K₂AgP in Cmcm by rSCAN -> unit cell volume (16 atoms) 448.8 Å³
Nb₁₀CoRh in C2/m by r2SCAN -> volume of the unit cell (Z = 2) 406.2 Å³
MgAgCl₃ in P-31m by PBEsol -> unit cell volume (10 atoms) 225.3 Å³
YRhTe in F-43m by r2SCAN+rVV10 -> unit cell volume 271.6 Å³, number of formula units Z 4, volume per atom 22.63 Å³
Ba₃Au₂Al₇ in R-3m by r2SCAN -> unit cell volume (hexagonal axes) 848.5 Å³, number of atoms in the cell 36
LiBa3SrBi3O12 in R-3m by r2SCAN -> conventional cell volume (hexagonal axes) 910.7 Å³, number of formula units Z 3, volume per atom 15.18 Å³
YBi2 in Cmce by LAK -> cell volume V 781.1 Å³, number of atoms in the cell 24
HfZrCo₂Ni₂Si₄ in C2/m by LDA -> unit cell volume 258.7 Å³, number of formula units Z 2